Calculated properties

r²SCAN run on RbSbSeTe (R3m, No. 160) finished: unit-cell volume (hexagonal axes, 12 atoms) = 410.9 Å³
vdW-DF-cx run on Eu3In2P4 (Pnnm, No. 58) finished: cell volume (Z = 2) = 430.6 Å³